Calculated properties

crystal & space group & case & functional & theoretical band gap of the free-standing monolayer [eV] \\
\hline
SnInSe & No. 166 & orbitals: In Se Sn & r²SCAN+rVV10 & 0.00 \\
SnSe$_{2}$ & No. 166 & - & r²SCAN+rVV10 & 1.10 \\
In$_{2}$Bi$_{2}$Te$_{5}$ & No. 164 & - & rev-vdW-DF2 & 0.00 \\